Simulation summary

compound & symmetry & functional & result \\
\hline
monoclinic BiHg$_2$InSr & #12 & vdW-DF & unit cell volume (20 atoms) 636.9 Å³ \\
orthorhombic BaFe$_2$S$_3$ & #63 & DFT-PBEsol & unit cell volume (Z = 4) 454.0 Å³ \\
orthorhombic AuPt & #65 & DFT (r2SCAN) & unit cell volume 65.96 Å³; number of atoms in the cell 4; volume per atom 16.49 Å³ \\
quadruple perovskite Cu$_3$Fe$_4$NdO$_{12}$ & - & r²SCAN+U & unit cell volume 406.0 Å³; number of formula units Z 2 \\